First-principles data

CaGeTe₂ (Fd3̄m, #227); HSE06 hybrid DFT; optical absorption threshold at 10 per micron 2.356 eV; spectral reflectance at 589 nm 39.29 %; optical constant n at 589 nm 4.359; extinction coefficient k at 589 nm 0.005; optical constant n at 193 nm 0.533; extinction coefficient k at 193 nm 1.836
Na₂ScPuS₄ (P2/m, #10); r2SCAN meta-GGA; E_above_hull 22 meV atom⁻¹; E_coh 4.61 eV/atom; ρ 4.37 g/cm^3; SOC-corrected formation energy -1.948 eV/atom